Calculated properties

r2SCAN+rVV10 with HSE06 band edges gives the tetragonal Nd2O2Te(101)/cubic CaS(100) heterojunction (remark: 4f levels left out) a VBO (film − the substrate) of 1.08 eV and a CBO (film − the substrate) of -0.138 eV. DFT (r2SCAN) gives GaRhS3 [#62] (temp. 600 K) a lattice thermal conductivity along the a axis within a single 100 nm grain of 2.3 W/m-K, a κ_L along b in a single 100 nm grain of 13 W/m-K and a lattice thermal conductivity κ_L of an individual 100 nm crystallite along the c axis of 2.8 W/m-K. DFT (r2SCAN) predicts that Hf3Zn2Al4 [#12] has a colour parameter L* of 74, a CIELAB red-green coordinate a* of 2, a b* value of 0.00 and a CIELAB chroma C* of 2. r2SCAN+rVV10 with HSE06 band edges gives the rhombohedral RbTbSe2(10-14)/rhombohedral Al2O3(0001) heterojunction (remark: 4f levels left out) a VBO (film − the substrate) of 2.53 eV and a CBO (film − the substrate) of -3.13 eV. r2SCAN+U gives NaCeIn2Cl6 [#12] an E above hull of 37 meV/atom and a density of 3.29 g/cm^3. DFT (r2SCAN) gives BaSmCuS3 [#63] an effective mass of holes in the a direction of 0.62 m_e, a c-axis hole mass m_h,c of 1.5 m_e and a m*_h,b of 2.0 m_e. r2SCAN with HSE06 band edges predicts that a F vacancy in AgMgGaF6 [#163] (optimal growth conditions for forming the defect) has a formation energy with the Fermi level at midgap of 2.39 eV. DFT (r2SCAN) predicts that Ca4PtAg [#123] has an imaginary part of the interband dielectric function at 0.5 eV of 24, an imaginary part of the interband dielectric function at 0.75 eV of 32, an imaginary part of the interband dielectric function at 1 eV of 25, an imaginary part of the interband dielectric function at 1.25 eV of 26, an imaginary part of the interband dielectric function at 1.5 eV of 26 and an imaginary part of the interband dielectric function at 2 eV of 12. r2SCAN+rVV10 gives CuSbS3 [#148] (temp. 600 K) a median group velocity of heat-carrying phonons along the direction of highest thermal conductivity of 2.8 km/s and a median heat-carrier lifetime in the most thermally conductive direction of 17 ps. DFT (r2SCAN) predicts that ordered In0.75Al0.25Bi [#160] has a V/N of 36.9 Å^3/atom. DFT (r2SCAN) gives H at an interstitial site adjacent to a Te-for-As substitution in cubic aluminum arsenide a binding energy of the complex (Te_As⁺¹ + H_i⁻¹ ⇌ (Te_As-H_i)⁰, isolated defects minus complex) of 0.78 eV. DFT (r2SCAN) gives La2MgSi2 [#127] a mean imaginary part of the interband dielectric function from 800 to 2500 nm of 15. DFT (r2SCAN) predicts that Rb2SrCeO4 [#10] has an occupation n_4p per Rb atom of 5.9, a VBM-referenced center of mass of the occupied Rb 4p partial DOS of -10.18 eV, an occupation n_5d per Ce atom of 1.5, a VBM-referenced center of mass of the occupied Ce 5d partial DOS of -1.75 eV, an occupation n_4f per Ce atom of 0.9 and a VBM-referenced center of mass of the occupied Ce 4f partial DOS of -0.66 eV. HSE06+SOC gives the AlAsSb (25% Sb)–InGaAs (43.75% In) heterointerface, (110) orientation, at the in-plane lattice constant of InP0.9375Sb0.0625 a CBO (second layer − the first layer) of -0.898 eV, a VBO (first layer − the second layer) of -0.169 eV, a computed bandgap of the first layer of 1.563 eV and a computed bandgap of the second layer of 0.496 eV. r2SCAN+rVV10 predicts that Y5AgSe8 [#216] has a single-crystal elastic constant C11 of 68.7 GPa, a single-crystal elastic constant C12 of 52.0 GPa and a single-crystal elastic constant C44 of 19.6 GPa. r2SCAN+rVV10 with HSE06 band edges gives F on Se's site in Cu2CdGeTe2Se2 [C2] a (−1/+1) transition level above the valence band of 0.37 eV and a (−1/+1) transition level below the conduction band of 0.41 eV. r2SCAN+U predicts that BaV(SO4)2 [R-3] (at 300 K) has a lattice thermal conductivity along the a axis within a single 100 nm grain of 2.5 W/m-K, a κ_L along b in a single 100 nm grain of 2.5 W/m-K and a lattice thermal conductivity κ_L of an individual 100 nm crystallite along the c axis of 1.8 W/m-K. DFT (r2SCAN) predicts that Sc3AuGe3 [C2/m] has a mean Sc Bader volume of 12.0 Å³, a mean Au Bader volume of 24.3 Å³ and a mean Ge Bader volume of 24.0 Å³. DFT (r2SCAN) gives MnCo [#65] a heat of formation of -0.11 eV atom⁻¹. DFT (r2SCAN) predicts that Ca2Pt4GaSn3 [#115] has an occupation n_5s per Sn atom of 1.5, a centre of gravity of the occupied Sn 5s states with respect to the Fermi energy of -8.00 eV, an occupation n_5p per Sn atom of 2.9 and a centre of gravity of the occupied Sn 5p states with respect to the Fermi energy of -3.54 eV. r2SCAN with HSE06 band edges predicts that N on S's site in wurtzite-stannite Cu2ZnGeS4 [Pmn21] (site 2a at 0 0.68 0.36, in the growth that favours it most) (remark: further charges may be stable) has a formation energy with the Fermi level at midgap of 2.25 eV. DFT (r2SCAN) predicts that HfNbB3 [#63] has an unscreened Drude plasma energy of 4.17 eV, a minimum unscreened ħω_p over polarizations of 3.89 eV, a ħω of the lowest plasmon of 22.45 eV, a solar absorptivity of the opaque material of 44 %, a luminous transmittance of a 10 nm thick film of 22 % and a hyperbolic bandwidth of 0.00 eV. r2SCAN+U predicts that Rb2PuO2Cl4 [C2/m] has an average QTAIM charge of Rb of 0.89 e, an average QTAIM charge of Pu of 2.60 e, an average QTAIM charge of O of -0.77 e and an average QTAIM charge of Cl of -0.71 e. r2SCAN+rVV10 gives Ba2Ag4Bi3Sb [#115] an average QTAIM charge of Ba of 1.32 e, an average QTAIM charge of Ag of -0.26 e, an average QTAIM charge of Bi of -0.41 e and an average QTAIM charge of Sb of -0.36 e. DFT (r2SCAN) predicts that Ti3MnCo4 [#166] has a d_NN(Ti–Co) of 2.52 angstrom and a d_NN(Mn–Co) of 2.57 angstrom. DD-RSH-CAM gives a Se vacancy in BaAgScTe2Se [#63] (remark: further charges may be stable; By its imaginary polar vibration the perfect crystal would distort at 0 K, and these numbers are for the undistorted form) a (+1/+2) double donor level above the valence band of 0.48 eV, a (+1/+2) double donor level below the conduction band of 0.95 eV, a (0/+1) donor level above the valence band of 0.55 eV and a (0/+1) donor level below the conduction band of 0.88 eV. GW (G₀W₀@PBEsol) gives alpha-beryllium sulphate (pressurized to 1.5 GPa) a computed minimum direct energy gap of 10.73 eV. hybrid DFT (HSE06) predicts that SnGe4Si [#44] has a unit-cell parameter a of 4.090 angstrom, a lattice constant b of 4.100 angstrom, a unit cell dimension c of 17.38 angstrom, a density of 4.983 g/cm^3, a mean nearest-neighbour distance of 2.482 angstrom and a minimum first-shell distance around Sn of 2.568 angstrom. r2SCAN+rVV10 gives amorphous Te52Se43P5 (remark: a learned potential made the glass) a density of 5.06 g/cm^3. r2SCAN+rVV10 gives Nb2SiS10 [#18] a single-crystal elastic constant C44 of 4.7 GPa, a single-crystal elastic constant C55 of 16.5 GPa and a single-crystal elastic constant C66 of 9.4 GPa. DFT (r2SCAN) gives Zr substituting for Hf (site 4 of 4) in Hf7TiC8 [C2/m] (1 in 14) a ΔE_sub of 0.21 eV. r2SCAN+U predicts that Ba2Mn(OH)6 [#14] has an AFM–PM transition temperature T_N of 2.6 K, a magnetic transition temperature (MFA) of 4.0 K, an asymptotic Curie temperature of -7.8 K, a magnon band width of 0.59 meV, a highest magnon speed of 0.39 km/s and a lowest magnon velocity of 0.17 km/s.